ScZr2Ni2 (C2/m) by r2SCAN -> stiffness matrix element C11 181 GPa, stiffness matrix element C12 81.1 GPa, stiffness matrix element C13 72.9 GPa, stiffness matrix element C22 164 GPa, stiffness matrix element C23 82.6 GPa, stiffness matrix element C33 176 GPa
cesium tetradecahydrononaborate (P-1) by r2SCAN -> stiffness matrix element C11 12.7 GPa, stiffness matrix element C12 6.1 GPa, stiffness matrix element C13 3.5 GPa, stiffness matrix element C22 16.4 GPa, stiffness matrix element C23 10.1 GPa, stiffness matrix element C33 16.9 GPa
Ga2CrMoO6 (C2/c) by r2SCAN+U -> stiffness matrix element C11 243 GPa, stiffness matrix element C12 147 GPa, stiffness matrix element C13 124 GPa, stiffness matrix element C22 272 GPa, stiffness matrix element C23 142 GPa, stiffness matrix element C33 295 GPa
orthorhombic GdVO3 by r2SCAN+U -> stiffness matrix element C44 86.7 GPa, stiffness matrix element C55 98.7 GPa, stiffness matrix element C66 105 GPa
Ca3Mg2Al4 (C2/m) by r2SCAN -> stiffness matrix element C46 -1.1 GPa
ordered Ba0.5Sr0.5As3 (Cm) by r2SCAN+rVV10 -> stiffness matrix element C44 17.2 GPa, stiffness matrix element C55 30.7 GPa, stiffness matrix element C66 31.8 GPa, stiffness matrix element C15 -1.1 GPa, stiffness matrix element C25 -1.0 GPa, stiffness matrix element C35 4.5 GPa
Hf3Ni4Ge4 (Immm) by r2SCAN -> stiffness matrix element C11 301 GPa, stiffness matrix element C12 123 GPa, stiffness matrix element C13 103 GPa, stiffness matrix element C22 278 GPa, stiffness matrix element C23 101 GPa, stiffness matrix element C33 329 GPa
V3Mn4Si (R-3m) by r2SCAN -> stiffness matrix element C11 252 GPa, stiffness matrix element C12 54.4 GPa, stiffness matrix element C13 38.1 GPa, stiffness matrix element C33 274 GPa, stiffness matrix element C44 78.6 GPa, stiffness matrix element C14 -24.9 GPa